Computed values

Calculations on a (112̄0)-oriented surface of Hf₃NbC₂Si₂ [P3m1] (thickness t = 6.4 Å) with HSE06 hybrid DFT yield a theoretical bandgap of 0.00 eV.
Calculations on CaHfSiO₅ [C2/c] with HSE06 hybrid DFT yield a theoretical bandgap of 6.71 eV.
Calculations on C1b MnNiSb with HSE06, corrected for spin-orbit coupling yield a theoretical bandgap of 0.00 eV. Experiment gives MnNiSb (F-43m) a band gap of 0 eV (C1_b half-Heusler, metallic, no gap).
With r2SCAN meta-GGA, we obtain for Ba₂ZnAsBi [P2₁/m] (-1% (010) biaxial strain) a theoretical bandgap of 0.50 eV.
Calculations on SrNiSO₆ [P312] with r2SCAN meta-GGA yield a theoretical bandgap of 1.54 eV.
Calculations on Li5YS4 [Immm] with r2SCAN+rVV10 yield a theoretical bandgap of 2.78 eV.
Calculations on Nb₄Co₃Ni₃Ti₂ [Pm] with HSE06 hybrid DFT yield a theoretical bandgap of 0.00 eV.
Calculations on Ca₂GeS₃ [Immm] with HSE06 hybrid DFT yield a theoretical bandgap of 2.18 eV.
Calculations on CsUNbO6 [P21/c] with HSE06 hybrid DFT yield a theoretical bandgap of 4.27 eV.
Calculations on ReIr [P6̄m2] with r2SCAN meta-GGA yield a theoretical bandgap of 0.00 eV.
Calculations on Rb₂AmCl₆ [I4/m] with HSE06 hybrid DFT yield a theoretical bandgap of 1.82 eV.
With r2SCAN meta-GGA, we obtain for Sr5Ga2Sb [I4/mcm] a theoretical bandgap of 0.00 eV.
Calculations on Fr₂PbCl₄ [I4/mmm] with HSE06 hybrid DFT yield a theoretical bandgap of 3.45 eV.
Calculations on Ir₄Bi₄Se₃S [R3] with M06 yield a theoretical bandgap of 2.22 eV.
With HSE06 hybrid DFT, we obtain for titanium dibromide [P3̄m1] a theoretical bandgap of 2.60 eV.
With HSE06 hybrid DFT, we obtain for Ba₄SiP₄ [P4̄3n] a theoretical bandgap of 1.75 eV.